Simulation summary

Ho(SO4)F (Pnma, No. 62); HSE06 (remark: 4f levels left out); computed lowest direct bandgap 8.29 eV
Sr2Pd3As3 (strontium palladium arsenide) (Immm, No. 71); r2SCAN; avg. Bader vol. (Sr) 18.4 Å³; avg. Bader vol. (Pd) 21.3 Å³; avg. Bader vol. (As) 22.8 Å³
CdSnBr4 (cadmium tin bromide) (C2/m, No. 12); r2SCAN+rVV10; density of states effective mass of holes 0.98 mₑ; effective density of states at the valence band edge at 300 K 2.4e+19 cm⁻³; splitting of the top two valence bands 1.38 eV
Ba4Hf3TiO12 (barium hafnium titanium oxide) (Amm2, No. 38); r2SCAN; hole effective mass along the a axis 2.2 mₑ; mh* along c 2.4 mₑ; m*h,b 2.7 mₑ
RbMnTe2 (rubidium manganese telluride) (I-4m2, No. 119); r2SCAN+rVV10; absolute value of the nuclear quadrupole coupling constant of manganese 6.92 MHz; highest NQR transition frequency for Mn 2.08 MHz; principal component of the electric field gradient at the tellurium site -5.09 ×10²¹ V/m²; Te quadrupolar asymmetry parameter ηQ 0.44
VN (100) deposited on cubic GeTe (100); r2SCAN+rVV10; closest atomic contact across the interface 2.87 angstrom; interface dipole -0.33 eV
Hf-Pt-Cu-Zn compound Hf3Pt2CuZn3 (P-62m, No. 189); r2SCAN; real permittivity ε′ at 633 nm -1.2; imaginary relative permittivity (2nk) at 633 nm 27
BaNi(SO4)2 (C2/m, No. 12); r2SCAN+U and HSE06; ωLO,max 1291 cm^-1
KCuHg2Cl8 (P-1); r2SCAN+rVV10; shortest Cu–Cl bond length 2.18 angstrom; shortest Hg–Cl bond length 2.32 angstrom; shortest K–Cl bond length 3.02 angstrom
Hf2WO7 (P1); r2SCAN+rVV10; mass per unit volume 9.13 g/cm³; E_compound − E_competing phases 29 meV atom⁻¹; crystal binding energy relative to isolated atoms 7.39 eV per atom
FeOsTe4 (iron osmium telluride) (P2/m, No. 10); r2SCAN shifted to the HSE06 gap; computed optical absorption onset relative to Eg 0.60 eV; direct-transition absorption onset at α = 10 × 10⁴ cm⁻¹ 1.73 eV; coefficient of direct absorption for 589 nm light 25 per μm; ideal solar cell efficiency for a 0.5 μm thick absorber with direct absorption only 17.0 %
Cd2SnS4 (cadmium tin sulfide) (I-42m, No. 121); HSE06+D3; volume 25.2 Å³ per atom
Al3BC (Pnma, No. 62); GW (G₀W₀@r2SCAN); computed band-gap energy 1.11 eV
CsSc(HPO4)2 (P21/c); r2SCAN; modulus of elasticity in shear 28.6 GPa; Young modulus 71.3 GPa; Poisson's ratio ν 0.24; mass per unit volume 3.39 g/cm³; bulk modulus 45.9 GPa; universal anisotropy factor AU 0.54
Pd2CrSe6 (palladium chromium selenide) (C2/m, No. 12); r2SCAN+rVV10; mean Bader effective charge QB of Pd 0.30 e; mean Bader effective charge QB of Cr 1.23 e; mean Bader effective charge QB of Se -0.30 e
Rb6Mn3Br14 (P3); r2SCAN+U+rVV10; shortest Mn–Br bond length 2.49 angstrom; shortest Rb–Br bond length 3.34 angstrom